Simulation summary

* cubic Co3O4: PBE cell volume V (Z = 8) 530.3 Å³
* BaLa2MnS5 (space group I4/mcm): r2SCAN conventional cell volume 889.6 Å³, number of formula units Z 4